Simulation summary

| formula | space group | method | volume [Å³/atom] |
|---|---|---|---|
| In5P4Sb | R3m | DFT (r2SCAN) | 27.5 |